When Sr4CoSbO8 in Cmmm is calculated with r2SCAN+U, the formation energy is -2.5 eV/atom.
When a neutral Sn antisite on the Ga site (SnGa) in Fe3GaSn2 in P6/mmm (36-atom simulation cell, with respect to the elemental phases) is calculated with PBEsol, the formation energy is 0.1 eV.
When CaRh3P2 in C2/m is calculated with r2SCAN, the nearest neighbours (Rh–P) is 2.28 Å and the nearest neighbours (Ca–P) is 2.94 Å.
When Sc2Ni3IrSn4 in P-4m2 is calculated with r2SCAN, the magnetisation is 0.035 T and the spin polarisation at Fermi level is 10 %.
We ran r2SCAN+rVV10 on CsRb2Np3S8 in R3m and found that its effective density of valence states at 300 K is 2.9e+20 per cm³, its distance to the next valence band of its spin is 0.03 eV and its distance to the valence top of the other spin is 0.12 eV.
We ran r2SCAN on Fe3Co2 in R-3m and found that its mean Bader charge (Fe) is 0.15 e and its mean Bader charge (Co) is -0.22 e.
When VRu3 in R-3m is calculated with r2SCAN (remark: the magnetic order is undecided), the largest atomic moment is 0.57 μB, the magnetisation is 0.14 T, the size of the spin polarisation at Fermi level is 7 % and the lead of parallel spins over the best other order is 0.0 meV per magnetic atom.
We ran PBEsol on Sc5ZrRh6 in C2/m and found that its density of states within about 0.4 eV of the Fermi level is 0.534 states/eV per atom.
When CuGe4S2Se3 in R3m is calculated with PET-OMAD-S (machine-learned potential), the lowest optical phonon at the zone centre (negative if imaginary) is 34.61 cm⁻¹.
We ran r2SCAN on MnCu6Ga in P-6m2 and found that its resistivity times mean free path along worst axis is 17.7 ×10⁻¹⁶ Ω m².
When Na2PdS2 in Cmc2_1 is calculated with r2SCAN, the isochoric specific heat at 298 K is 0.534 J/(g K).
When Ga2SiO4F2 in Pnma is calculated with r2SCAN shifted to the HSE06 gap, the refractive index at long wavelengths is 1.66, the electronic permittivity is 2.76, the refractive index at 589 nm is 1.67, the birefringence at long wavelengths is 0.029, the birefringence at 589 nm is 0.030 and the Abbe number is 78.